First-principles data

Mg2Al3Ge (R-3m) by r2SCAN meta-GGA → formation energy relative to the convex hull 192 meV per atom, atomisation energy per atom 3.00 eV atom⁻¹, density of states at the Fermi energy 0.41 per eV per atom, unenhanced Sommerfeld coefficient γ 5.82 mJ/(mol K²), density 3.06 g/cm3
Sr3Al2Si4 (C2/m) by r2SCAN meta-GGA → formation energy relative to the convex hull 22 meV per atom, atomisation energy per atom 3.90 eV atom⁻¹, density of states at the Fermi energy 0.36 per eV per atom, unenhanced Sommerfeld coefficient γ 7.65 mJ/(mol K²), density 3.29 g/cm3
Sr2Ni9Ge (Cmmm) by r2SCAN meta-GGA → formation energy relative to the convex hull 78 meV per atom, atomisation energy per atom 4.20 eV atom⁻¹, density of states at the Fermi energy 0.73 per eV per atom, unenhanced Sommerfeld coefficient γ 20.6 mJ/(mol K²), density 7.48 g/cm3
Mg3ZrZn4 (P4/mmm) by r2SCAN meta-GGA → formation energy relative to the convex hull 46 meV per atom, atomisation energy per atom 2.26 eV atom⁻¹, density of states at the Fermi energy 0.31 per eV per atom, unenhanced Sommerfeld coefficient γ 5.92 mJ/(mol K²), density 5.09 g/cm3
RhAuAl2 (Cm) by r2SCAN meta-GGA → formation energy relative to the convex hull 91 meV per atom, atomisation energy per atom 4.71 eV atom⁻¹, density of states at the Fermi energy 0.30 per eV per atom, unenhanced Sommerfeld coefficient γ 2.84 mJ/(mol K²), density 9.95 g/cm3, formation energy E_f calculated with spin–orbit coupling (SOC) -0.713 eV atom⁻¹
ScNb5C6 (C2/m) by r2SCAN meta-GGA → formation energy relative to the convex hull 0.0 meV per atom, atomisation energy per atom 7.54 eV atom⁻¹, density of states at the Fermi energy 0.29 per eV per atom, unenhanced Sommerfeld coefficient γ 8.2 mJ/(mol K²), density 7.08 g/cm3
Y2Ir2Al (Immm) by r2SCAN meta-GGA → formation energy relative to the convex hull 0.0 meV per atom, atomisation energy per atom 6.21 eV atom⁻¹, density of states at the Fermi energy 0.46 per eV per atom, unenhanced Sommerfeld coefficient γ 5.40 mJ/(mol K²), density 9.70 g/cm3, formation energy E_f calculated with spin–orbit coupling (SOC) -0.986 eV atom⁻¹
Sc6In2ON (Fm-3m) by r2SCAN meta-GGA → formation energy relative to the convex hull 0.0 meV per atom, atomisation energy per atom 5.11 eV atom⁻¹, density of states at the Fermi energy 0.57 per eV per atom, unenhanced Sommerfeld coefficient γ 13.5 mJ/(mol K²), density 5.00 g/cm3